Calculated properties

According to DFT (r2SCAN), Mg4RhCu3 [P4/mmm] has a distance between the nearest magnesium and copper atoms of 2.68 angstrom and a distance between the nearest magnesium and rhodium atoms of 2.68 angstrom.
According to DFT (r2SCAN), MgVOsIr [F-43m] has a theoretical density of 13.65 g cm⁻³, a decomposition energy ΔE_d (compound minus competing phases) of 41 meV per atom, a cohesive energy of 5.77 eV atom⁻¹ and a total DOS at the Fermi energy of 0.11 per eV per atom.
According to DFT (r2SCAN), Ca4Pt3Ag [R-3m] has a real part of the dielectric constant at a wavelength of 633 nm of -9.8 and an imaginary permittivity ε″ at 633 nm of 17.
At the r2SCAN+rVV10 and r2SCAN level, As2Te2Se [R-3m] shows an electron Fröhlich coupling constant of 0.221, a stabilisation energy of the electron polaron of 4.1 meV, an electron polaron mass of 0.11 m₀, a Fröhlich α (holes) of 0.368, a polaron binding energy E_p (holes) of 7.1 meV and a polaron effective mass m_p* (holes) of 0.29 m₀.
At the DFT (r2SCAN) level, AgZnGaS3 [Cm] shows a Pugh's ratio B/G of 2.74, a longitudinal wave speed c_L of 4.85 km/s, a v_t of 2.40 km/s, an average elastic wave velocity v_m of 2.70 km/s, a Debye temperature θ_D of 292 K and a minimum lattice thermal conductivity κ_min of 0.71 W/(m·K).
At the hybrid DFT (HSE06) level, the (100) surface of Ba6Mg2In [Fmmm] (9.1 Å film) shows a DOS near E_F (about ±0.2 eV) of 0.830 states/eV per atom.
At the r2SCAN+rVV10 level, NpOI [P4/nmm] shows an ab-plane hole mass of 6.2 m₀.
According to DFT (r2SCAN), CaEuU2O8 [R-3m] has a density of states at the Fermi level with spin-orbit coupling of 0.66 per eV per atom.
According to r2SCAN+rVV10, C2H8CdCl2N4S2 [Pmn21] has an abs(C_Q) for S of 34.5 MHz and a highest pure quadrupole resonance frequency of sulfur of 17.5 MHz.
At the r2SCAN+rVV10 shifted to the HSE06 gap level, C13H15NO3 [Cc] shows a refractive index at 589 nm in a direction 42° from the a axis of 1.52, a refractive index at 589 nm at 40° to the c axis of 1.79 and a refractive index at 589 nm for light polarized along b of 1.84.
At the DFT (r2SCAN) level, Hf5TaRu6 [Immm] shows an optical reflectivity R at 450 nm of 49 %, an optical reflectivity R at 550 nm of 49 %, an optical reflectivity R at 633 nm of 51 % and an optical reflectivity R at 650 nm of 51 %.
At the DFT (r2SCAN) level, Ti2Rh5Ir [Pbam] shows a Ti-site V_zz of 0.26 ×10²¹ V/m², an asymmetry parameter of the electric field gradient at Ti of 0.44, an abs(C_Q) for Ti of 1.58 MHz and a highest pure quadrupole resonance frequency of titanium of 0.331 MHz.